DFT results

Compound, Space group, Method, Compressive thermal stress along a per unit temperature rise in a fixed cell at 300 K [MPa/K], Temperature derivative of thermal pressure in the b direction at 300 K [MPa/K], Thermal pressure coefficient along the c axis at 300 K [MPa/K]
WRu3, P-6m2, r2SCAN meta-GGA, 6.4, 6.4, 7.3